Calculations on RbCeBr₅ (space group #15) with r²SCAN+rVV10 shifted to the HSE06 gap yield a computed offset of the absorption onset above the band gap of 0.05 eV, a direct absorption edge (α = 10 μm⁻¹) of 2.56 eV, a direct contribution to the absorption coefficient at 589 nm of 0.00 per μm and a photovoltaic efficiency limit of a 0.5 μm film from direct optical transitions of 15.3 %.

Calculations on NbCoIr (space group P63/mmc) with r²SCAN with spin–orbit coupling yield a MAE density of 1.98 MJ/m³ and a MAE of 0.52 meV per magnetic atom.

Calculations on ZrCl₃ (space group #193) with HSE06+D3 yield a computed direct band gap of 1.19 eV.

Calculations on valence-band holes in BaAsS₂ (space group #14) with r²SCAN with spin–orbit coupling yield a thermopower S with 1e+18 carriers/cm³ at 600 K of 706 μV/K, a thermopower S with 1e+19 carriers/cm³ at 600 K of 508 μV/K, a thermopower S with 1e+20 carriers/cm³ at 600 K of 309 μV/K and a thermopower S with 1e+21 carriers/cm³ at 600 K of 108 μV/K.

Calculations on PuICl2 (space group Cmcm) with HSE06 hybrid DFT yield a computed E_gap of 2.43 eV.

Calculations on Ti₅Cu₃Pt₂ (space group #156) with DFT (PBEsol) yield a ΔH_f of -0.13 eV atom⁻¹.

With r2SCAN meta-GGA, we obtain for Ni₄₇PtCu₁₆ (space group #139) a largest atom-resolved magnetic moment of 0.65 μ_B, a magnetisation μ_0M of 0.46 T, an absolute value of the spin polarization at E_F of 61 % and an energy change from FM to the most stable non-FM ordering of 15 meV per magnetic atom.

Calculations on Sr₆In₂O (space group #225) (uniaxial strain ∥ [111]: +0.5%) with r2SCAN meta-GGA yield a lattice constant a of 10.69 Å, a crystallographic density D_x of 4.195 g/cm3, an average nearest-neighbour interatomic distance of 2.842 Å, a shortest Sr–X distance (X in the first shell) of 2.576 Å, a d_max from Sr to its first coordination shell of 2.576 Å and a strain averaged over the two transverse directions of -0.090 %.

With rev-vdW-DF2, we obtain for Pd₂AgCuIn(11-20) surface (space group #160) (4.3 Å thick film) a computed E_gap of 0.00 eV.

With r²SCAN with HSE06 band edges, we obtain for a N dopant on a S site (N_S) in Au₃SbS₃ (space group #161) an acceptor level (0/-1) above E_v of 0.82 eV and an acceptor level (0/-1) below E_c of 1.19 eV.

With r2SCAN meta-GGA, we obtain for γ-MnP₄ (at 300 kelvin) a frequency at which the normalised accumulated lattice thermal conductivity for 100 nm crystallites reaches 50% of 158 cm⁻¹ and a frequency at which the normalised accumulated lattice thermal conductivity for 100 nm crystallites reaches 90% of 274 cm⁻¹.

Calculations on valence-band holes in YWN₃ (space group #15) with HSE06 with spin–orbit coupling yield a thermopower S with 1e+18 carriers/cm³ at room temperature of 532 μV/K, a thermopower S with 1e+19 carriers/cm³ at room temperature of 335 μV/K, a thermopower S with 1e+20 carriers/cm³ at room temperature of 150 μV/K and a thermopower S with 1e+21 carriers/cm³ at room temperature of 40 μV/K.

With r²SCAN and r²SCAN+rVV10, we obtain for CH₃NH₃AsO₂·H₂O (space group #4) a maximum Pockels coefficient r_max of 0.85 pm/V, a largest EO figure of merit n³r of 3.91 pm/V and a highest n³r normalized by the relative permittivity in the field direction of 0.65 pm/V.

With r²SCAN with HSE06 band edges, we obtain for interstitial S (Sᵢ) in HgBeS₂ (space group #122) a ZPL energy for electron capture by the +1 charge state of 1.55 eV, a d_FC (electron capture, initial charge state +1) of 0.40 eV, an average phonon energy for electron capture in charge state +1 of 48 meV, a lower bound on the electron–phonon coupling strength (Huang–Rhys S) for electron capture at defect charge +1 of 8.3, a classical electron capture barrier for charge state +1 of 0.82 eV and a photoluminescence peak energy for radiative recombination of a conduction-band electron with the defect in charge state +1 of 1.15 eV.

With r2SCAN meta-GGA, we obtain for CsBC₃BrF₉(210) surface (space group #198) (F (out of CsBF₂) termination above F (out of CF₄), CF (out of C₂F), F (out of 4 F), F, C, F (out of BF), B (out of BF), CsBr₂F₂, F, CF, 3 F (out of 4 F), C (out of C₂F), CF₃ (out of CF₄), CsBF₂, C₂F₂, CsBF (out of CsBF₂) and CF₄, from the bulk band edges) a surface electron affinity χ of 1.33 eV.

Calculations on Mn₄Co₈Ga₃Si (space group #166) with r2SCAN meta-GGA yield a plasma frequency of 2.76 eV, an RMS Fermi velocity of 2.53 ×10⁵ m/s, a product of electrical resistivity ρ and carrier mean free path λ of 18.7 ×10⁻¹⁶ Ω m², a minimum plasma energy ħω_p of 2.62 eV, a max. plasma freq. of 2.82 eV and a ρ × λ (best axis) of 17.7 ×10⁻¹⁶ Ω m².